First-principles data

Calculations on AuNiO2 (#166) with r2SCAN meta-GGA yield a total magnetic moment per formula unit of 1.00 μB.
Calculations on Na2VO2N (#15) with r2SCAN+rVV10 yield a magnetic moment per formula unit of 0.00 μB.
Calculations on YPdAs (P-62m) with r2SCAN meta-GGA yield a total magnetic moment of 0.00 μB/formula unit.
With AM05, we obtain for CoCu4 (#12) (remark: another spin order may be lower) a total magnetic moment of 1.48 μB/formula unit.
With r2SCAN+rVV10, we obtain for Mn2FeSn (F-43m) (remark: another spin order may be lower) a magnetic moment of 9.14 μB per formula unit.
Calculations on Na9W3SbS16 (P-4) with r2SCAN meta-GGA yield a net moment of 0.00 μB/formula unit.
Calculations on La2CoMnO6 (#12) with r2SCAN+U yield a magnetic moment of 6.0 μB/formula unit.
Calculations on CoAlH6 (#148) with DFT (PBEsol) yield a magnetic moment per formula unit of 0.00 μB.
With r2SCAN+rVV10, we obtain for Cd5Al2Te8 (#119) a total spin moment of 0.00 μB per formula unit.
Calculations on ZnGeF6 (R-3) with r2SCAN meta-GGA yield a total magnetic moment of 0.00 μB/formula unit.
With r2SCAN meta-GGA, we obtain for LiN (#166) a net magnetic moment per f.u. of 0.00 Bohr magnetons.
Calculations on HfNbSn (#139) with r2SCAN meta-GGA yield a total spin moment of 0.00 μB per formula unit.
With rev-vdW-DF2, we obtain for Ta2PdSe6 (#12) a total magnetic moment of 0.00 μB per formula unit.
With B3LYP, we obtain for rutile-type FeF2 (remark: in its own antiferromagnetic order) a total spin moment per formula unit of 0.00 μB.
Calculations on BaPtCl6 (#148) with r2SCAN meta-GGA yield a net moment of 0.00 μB/formula unit.
With r2SCAN+U+rVV10, we obtain for Bi2VO4 (#10) a total spin moment of 0.00 μB per formula unit.
Calculations on Fe7Ni2 (#164) with HSE06 hybrid DFT yield a magnetic moment per formula unit of 22.35 μB.
With r2SCAN meta-GGA, we obtain for Ti2MnB2 (#127) a total spin moment of 0.00 μB per formula unit.
Calculations on AlNiPt2 (P4/mmm) with r2SCAN meta-GGA yield a magnetic moment per formula unit of 0.83 μB.
Calculations on Na2NiC4 (#12) with HSE06 hybrid DFT yield a total magnetic moment of 0.00 μB/formula unit.
With r2SCAN+rVV10, we obtain for (N2O)(SO2F2)3 (#1) a magnetic moment of 0.00 μB/formula unit.
Calculations on CsK2CoO2 (#139) with r2SCAN meta-GGA yield a net magnetic moment per f.u. of 0.00 Bohr magnetons.
With r2SCAN meta-GGA, we obtain for SrCoSc2S6 (#8) (remark: the magnetic order is undecided) a magnetic moment of 0.5 μB per formula unit.
With DFT (PBE), we obtain for Cs6RbS3 (#148) a magnetic moment of 0.00 μB per formula unit.
Calculations on Ta3Be2GaC (#227) with r2SCAN meta-GGA yield a magnetic moment per formula unit of 0.00 μB.
Calculations on Sc2Fe3Ir (#166) with WC yield a total magnetic moment of 4.61 μB/formula unit.
Calculations on RbNpO3 (Pm-3m) with r2SCAN+rVV10 yield a magnetic moment per formula unit of 0.00 μB.
With LAK, we obtain for FePtNi2 (#12) (remark: another spin order may be lower) a magnetic moment of 5.19 μB per formula unit.
Calculations on YCrO3 (#161) with DFT (PBE) yield a net magnetic moment of 0.00 μB per formula unit.
Calculations on LaIn3S6 (#11) with r2SCAN meta-GGA yield a magnetic moment per formula unit of 0.00 μB.
Calculations on LiBa2IO6 (Fm-3m) with r2SCAN meta-GGA yield a magnetic moment of 0.00 μB/formula unit.
With r2SCANh, we obtain for Ga3O3(PO4) (#160) a total magnetic moment of 0.00 μB/formula unit.